According to DFT (r2SCAN), orthorhombic PdNiZr4 (space group #65) has an absorption of a small sphere in water (400 to 700 nm) of 14 μm²/μm³ and an absorption of a small sphere in water (700 to 1350 nm) of 3.7 μm²/μm³.
At the r2SCAN+rVV10 level, Y4GeTe3 (space group I4/mmm) shows an absorption of a small sphere in water (400 to 700 nm) of 16 μm²/μm³ and an absorption of a small sphere in water (700 to 1350 nm) of 15 μm²/μm³.
At the DFT (r2SCAN) level, rhombohedral InRh8Ca3 (space group #160) shows an absorption of a small sphere in water (400 to 700 nm) of 15 μm²/μm³ and an absorption of a small sphere in water (700 to 1350 nm) of 3.1 μm²/μm³.
At the DFT (r2SCAN) level, tetragonal Pt4Sr2SbAs3 (space group #115) shows an absorption of a small sphere in water (400 to 700 nm) of 24 μm²/μm³ and an absorption of a small sphere in water (700 to 1350 nm) of 6.8 μm²/μm³.
At the DFT (r2SCAN) level, Sc2Pt4ZnSi3 (space group P-4m2) shows an absorption of a small sphere in water (400 to 700 nm) of 17 μm²/μm³ and an absorption of a small sphere in water (700 to 1350 nm) of 7.1 μm²/μm³.
According to DFT (r2SCAN), tetragonal CuZrY2 (space group #123) has an absorption of a small sphere in water (400 to 700 nm) of 20 μm²/μm³ and an absorption of a small sphere in water (700 to 1350 nm) of 5.0 μm²/μm³.
At the DFT (r2SCAN) level, orthorhombic Ru3Ta5 (space group #65) shows an absorption of a small sphere in water (400 to 700 nm) of 8.7 μm²/μm³ and an absorption of a small sphere in water (700 to 1350 nm) of 2.9 μm²/μm³.
At the DFT (r2SCAN) level, tetragonal Rh4RuY5 (space group #123) shows an absorption of a small sphere in water (400 to 700 nm) of 22 μm²/μm³ and an absorption of a small sphere in water (700 to 1350 nm) of 6.4 μm²/μm³.
At the DFT (r2SCAN) level, Sc3AgAl2 (space group P4/mmm) shows an absorption of a small sphere in water (400 to 700 nm) of 19 μm²/μm³ and an absorption of a small sphere in water (700 to 1350 nm) of 4.7 μm²/μm³.
According to DFT (r2SCAN), tetragonal RhNi2W (space group #119) has an absorption of a small sphere in water (400 to 700 nm) of 6.4 μm²/μm³ and an absorption of a small sphere in water (700 to 1350 nm) of 2.9 μm²/μm³.
At the DFT (r2SCAN) level, tetragonal Al5CuSc (space group #123) shows an absorption of a small sphere in water (400 to 700 nm) of 10 μm²/μm³ and an absorption of a small sphere in water (700 to 1350 nm) of 5.8 μm²/μm³.
According to DFT (r2SCAN), orthorhombic RuLiO4 (space group #63) has an absorption of a small sphere in water (400 to 700 nm) of 2.4 μm²/μm³ and an absorption of a small sphere in water (700 to 1350 nm) of 0.15 μm²/μm³.
According to DFT (r2SCAN), orthorhombic SnIn2Mg3 (space group #65) has an absorption of a small sphere in water (400 to 700 nm) of 7.9 μm²/μm³ and an absorption of a small sphere in water (700 to 1350 nm) of 0.90 μm²/μm³.
According to DFT (r2SCAN), tetragonal Pd15Mg4Y (space group #123) has an absorption of a small sphere in water (400 to 700 nm) of 17 μm²/μm³ and an absorption of a small sphere in water (700 to 1350 nm) of 6.5 μm²/μm³.
At the r2SCAN+rVV10 level, BaPtBr5 (space group C2/c) shows an absorption of a small sphere in water (400 to 700 nm) of 13 μm²/μm³ and an absorption of a small sphere in water (700 to 1350 nm) of 13 μm²/μm³.
According to DFT (r2SCAN), hexagonal ordered YSe0.25S0.75 (space group #194) has an absorption of a small sphere in water (400 to 700 nm) of 54 μm²/μm³ and an absorption of a small sphere in water (700 to 1350 nm) of 4.7 μm²/μm³.